Computed values

* Ag₈In₄La (space group I4/mcm): r2SCAN net magnetic moment 0.00 μB per formula unit
* L10 FePt: AM05 magnetic moment per formula unit 3.19 μB
* Ba₄O₂₄Sr₄TaW₃Zn₄ (space group P4̄3m): r2SCAN net magnetic moment 0.00 μB/formula unit
* O₁₆Sn₇Ti (space group Immm): r2SCAN total magnetic moment 0.00 μB/formula unit
* FNZr (space group P3̄m1): r²SCAN+rVV10 net magnetic moment per formula unit 0.00 μB
* CsCl-type OsTi: r2SCAN net magnetic moment per formula unit 0.00 μB
* K2CuTlF6 (space group Fm-3m): PBEsol net magnetic moment 0.27 μB/formula unit
* NaLaMgSb2 (space group P3m1): r2SCAN magnetic moment 0.00 μB per formula unit
* Mo3O(P2O7)2 (space group Pmmn): r²SCAN+U total spin moment 0.00 μB per formula unit
* rocksalt ClTl: optB86b-vdW magnetic moment 0.00 μB per formula unit
* GeIn₂Se₄ (space group C2/m): r²SCAN+rVV10 total spin moment per formula unit 0.00 μB
* monoclinic Cu₂S₃Si: r2SCAN magnetic moment 0.00 μB/formula unit